Simulation summary

We ran HSE06 hybrid DFT on Ni3 Si3 Ti2 Zr1 (space group P3m1) and found that its lowest optical phonon at the zone centre (negative if imaginary) is 122.9 cm⁻¹.